First-principles data

We ran r2SCAN on the (011) surface plane of LiIr$_{3}$ [Imm2] and found that its specific surface energy is 2.26 J/m^2.

We ran r2SCAN+SOC on the (100) surface of Tl2HgGeTe4 [I-42m] (12.5 Å film) (remark: doubtful: it includes the strain energy of another functional's geometry) and found that its specific surface energy is 0.17 J/m^2.

We ran r2SCAN on the (100) surface plane of NiAuIn$_{4}$ [P4/mmm] (without spin polarization) and found that its specific surface energy is 0.88 J/m^2.

We ran r2SCAN on the (010) surface plane of K$_{6}$Si$_{2}$OS$_{6}$ [P2$_{1}$/c] and found that its specific surface energy is 0.26 J/m^2.

When the (20$\bar{2}$1) surface plane of wurtzite MgTe [P6$_{3}$mc] is calculated with r2SCAN (remark: may be polar), the specific surface energy is 0.49 J/m^2.

We ran r2SCAN+rVV10 on the (001) surface plane of SiP$_{6}$SeCl$_{2}$ [P2$_{1}$/c] and found that its specific surface energy is 0.09 J/m^2.

We ran r2SCAN on the (10-10) surface of Hf5Ge3N [P63/mcm] and found that its specific surface energy is 1.92 J/m^2.

We ran PBEsol on the (110) surface plane of Mg$_{3}$Y$_{2}$Sc [P4/mmm] (slab thickness = 5.2 Å) and found that its specific surface energy is 1.01 J/m^2.

We ran EAM (force field) on the (110) surface plane of Co$_{3}$Al [Fm$\bar{3}$m] (slab thickness = 4.0 Å) and found that its specific surface energy is 2.90 J/m^2.

We ran r2SCAN on the (105) surface plane of Y$_{5}$PdAl$_{4}$ [P4/mmm] (terminated by Y$_{5}$PdAl$_{4}$ over Y$_{5}$PdAl$_{4}$) and found that its specific surface energy is 1.07 J/m^2.

When the (112) surface plane of HfCoAs [Pnma] (without spin polarization) is calculated with r2SCAN, the specific surface energy is 1.82 J/m^2.

When the (10$\bar{1}$1) surface plane of Ca$_{4}$NiO$_{6}$ [R$\bar{3}$c] (without spin polarization) is calculated with r2SCAN, the specific surface energy is 1.68 J/m^2.

We ran r2SCAN on the (010) surface plane of CaO$_{3}$ [Aea2] and found that its specific surface energy is 0.67 J/m^2.

When the (011) surface plane of WFe$_{5}$P$_{3}$ [Amm2] is calculated with r2SCAN, the specific surface energy is 1.66 J/m^2.

We ran r2SCAN on the (0001) surface plane of Ba$_{2}$AsCl [R$\bar{3}$m] (remark: may be polar) and found that its specific surface energy is 0.63 J/m^2.

When the (01$\bar{1}$5) surface plane of Ti$_{4}$SiC$_{3}$ [R$\bar{3}$m] is calculated with r2SCAN, the specific surface energy is 2.05 J/m^2.

We ran r2SCAN on the (010) surface plane of alpha-Mg$_{2}$P$_{2}$O$_{7}$ (terminated by Mg over Mg and 2 O) and found that its specific surface energy is 1.11 J/m^2.

We ran r2SCAN on the (11$\bar{1}$) surface plane of ordered Hf$_{0.5}$Ti$_{0.5}$O$_{2}$ [P2$_{1}$] and found that its specific surface energy is 1.09 J/m^2.

We ran r2SCAN on the (001) surface plane of CuGeAs$_{2}$ [I$\bar{4}$2d] and found that its specific surface energy is 0.73 J/m^2.

We ran PBEsol on the (100) surface plane of epsilon-Ag$_{3}$Sn [Pmmn] (slab thickness = 9.6 Å) and found that its specific surface energy is 0.76 J/m^2.

We ran r2SCAN+rVV10 on the (10$\bar{1}$) surface plane of Cu$_{2}$InAlSeS$_{3}$ [P1] and found that its specific surface energy is 0.66 J/m^2.

When the (001) surface plane of MnZrF$_{6}$·5H$_{2}$O [C2] is calculated with r2SCAN+U+rVV10, the specific surface energy is 0.30 J/m^2.

When the (010) surface plane of Ag$_{3}$PSe$_{4}$ [Pmn2$_{1}$] (terminated by 2 Se over 2 Ag) is calculated with r2SCAN, the specific surface energy is 0.14 J/m^2.

We ran r2SCAN on the (105) surface plane of SrTiPd$_{2}$Bi$_{2}$ [I$\bar{4}$2d] (remark: may be polar) and found that its specific surface energy is 0.77 J/m^2.